First-principles data

Within r²SCAN+rVV10, amorphous Si79Mg13Al8 oxide (remark: a learned potential made the glass; this method failed its lab check; its conductivities tend to be low) is found to have a thermal conductivity at room temperature from Allen-Feldman theory of 0.992 W/(m·K) and a thermal diffusivity at room temperature of 0.536 mm²/s.